DFT results

NiCu4Al5 (C2/m) by DFT (r2SCAN) (remark: metallic, and in good metals electrons carry most of the heat) → electronic thermal conductivity LσT at room temperature (Wiedemann–Franz) 130 W/(m·K), Pugh's ductility index (B/G) 1.71, longitudinal speed of sound 6.55 km s⁻¹, speed of sound (transverse waves) 3.76 km s⁻¹, Debye velocity 4.17 km s⁻¹, ΘD 523 K, lower limit of lattice thermal conductivity 1.4 W/(m·K)
YCl2 (R3m, rhombohedral) by r2SCAN+rVV10 → mean atomic volume 25.4 Å3/atom
ilmenite-type ZnSnO3 (R-3), Fe substituting for Sn, 1 in 8 by r2SCAN+rVV10 → total spin moment ms of the cell 4 μ_B, largest local magnetic moment (spin contribution) 3.408 μ_B
Sc4CNS2 (P2/m) by DFT (r2SCAN) → K0 140 GPa
4H-ZnS (P63mc, hexagonal), ε_[11-20] = +1.2%, uniaxial by vdW-DF3-opt2 → strain energy per atom 0.577 meV atom⁻¹, uniaxial stress (tension positive) 1.058 GPa
In3AlP4 (P-43m, cubic), electron carriers by r2SCAN + SOC → largest ratio of power factor to scattering time at room temperature 12 ×10¹⁰ W/(m K² s), largest ratio of power factor to scattering time at 600 K 46 ×10¹⁰ W/(m K² s), largest ratio of power factor to scattering time at 900 K 99 ×10¹⁰ W/(m K² s)
Y6SnSe5 (C2/m, monoclinic) by r2SCAN+rVV10 → CIELAB lightness 59, CIELAB a* -4, yellowness (b*) -6, chroma in the CIE L*a*b* colour space 7
Hg2CdSe2S (Cmc21, orthorhombic), mobile holes (h⁺) by r2SCAN + SOC (remark: The undoped crystal's own electrons and holes change the coefficient by 10 μV/K or more up to 10¹⁹ per cm³ at 300 K, up to 10¹⁹ at 600 K and up to 10²⁰ at 900 K, and the second set's often at heavier doping and lower temperature too. Those values, of which some even have their sign reversed, hang on the gap, and on giving electrons and holes the same relaxation time. r2SCAN usually makes a gap too narrow. HSE06 gives these bands a gap of 0.54 eV) → Seebeck coefficient at 600 K and a carrier concentration of 1e+18 cm⁻³ -95 uV/K, Seebeck coefficient at 600 K and a carrier concentration of 1e+19 cm⁻³ 102 uV/K, Seebeck coefficient at 600 K and a carrier concentration of 1e+20 cm⁻³ 229 uV/K, Seebeck coefficient at 600 K and a carrier concentration of 1e+21 cm⁻³ 99 uV/K
Sc4Ni2Cu3 (P-3m1, trigonal) by DFT (r2SCAN) → ρλ figure of merit along the worst transport axis 18.2 ×10⁻¹⁶ Ω m²
RaCd2Sb2 (P-3m1, trigonal) by r2SCAN+rVV10 → ⟨q_Bader⟩(Ra) 1.34 e, ⟨q_Bader⟩(Cd) 0.34 e, ⟨q_Bader⟩(Sb) -1.01 e
NiRh2Te2 (Ibam) by DFT (r2SCAN) → hyperbolic spectral bandwidth Δ(ħω) 0.00 eV, avg. Im ε_inter for λ from 800 to 2500 nm 39
Cr2(NH3)6(NH2)3I3 (P63/mmc, hexagonal) by r2SCAN+rVV10 → absolute value of the spin moment μS at the Cr site (SOC included) 2.41 μ_B
Zr2NiIr (P21/m, monoclinic) by DFT (r2SCAN) → real part of the relative permittivity at 633 nm -0.60, ε2 at 633 nm 23
SrAg10Zn2 (Fmmm) by DFT (r2SCAN) → Zn-site Vzz -2.74 ×10²¹ V/m², quadrupole asymmetry parameter for zinc 0.83, Zn quadrupolar coupling constant CQ (absolute value) 8.07 MHz, highest zero-field quadrupole resonance frequency of the Zn nuclei 2.20 MHz
Ti2Ni9Pd (P4/mmm, tetragonal) by DFT (r2SCAN) → average Bader volume of Ti 8.8 Å^3, average Bader volume of Ni 11.8 Å^3, average Bader volume of Pd 14.7 Å^3
Hf6FeAs2 (P-62m, hexagonal) by DFT (r2SCAN) → crystal density 12.6 g cm⁻³
C13H9N5O2 (P-1, triclinic) by r2SCAN+rVV10 → splitting of the top two valence bands 0.06 eV
Ti2CuZn3 (Fmmm, orthorhombic) by DFT (r2SCAN) → ρλ figure of merit along the worst transport axis 32.6 ×10⁻¹⁶ Ω m², degree of transport spin polarisation -43 %
FeCo2Pb (Fm-3m, cubic) by hybrid DFT (HSE06) → enthalpy of formation 0.10 eV atom⁻¹
VW7 (P4/mmm, tetragonal), neutral H_i, supercell of 32 atoms by optB88-vdW → DOS near EF (about ±0.4 eV) 0.433 states/eV per atom
TlSb (C2/m), (60-1) surface by RPBE → work function Φ 3.13 eV
BiCoO(AsO4) (P-1) by r2SCAN+U → elastic modulus c24 3.5 GPa, elastic modulus c25 12.6 GPa, elastic modulus c26 6.7 GPa, elastic modulus c34 6.1 GPa, elastic modulus c35 -13.2 GPa, elastic modulus c36 15.8 GPa
ScAg2Sn (Pmmn, orthorhombic) by DFT (r2SCAN) → enthalpy of formation -0.29 eV atom⁻¹
Fe2Pt3 (Fdd2, orthorhombic) by DFT (r2SCAN) → magnetic moment per atom 1.54 μB per atom